crystal, space group, system, theory, BEEF-vdW energy relative to the mixture of competing phases [meV atom⁻¹]
DyTcB₂, Pnma, compare: mixture, BEEF-vdW against the same mixture relaxed again, -31